Computed values

According to r2SCAN+U, a (010) slab of AgNiF3 in Cmcm (Ag-terminated, with 2 F beneath) has an unoccupied surface-state depth (Ec − Ess) of 0.69 eV and a mean of the two principal surface stresses (tension positive) of -1.0 N/m.

At the DFT-r2SCAN level, a (100) slab of BaY2O4 in Pnma (terminated by a half layer of Ba, with O beneath) shows an unoccupied surface-state depth (Ec − Ess) of 1.22 eV and a mean of the two principal surface stresses (tension positive) of 0.5 N/m.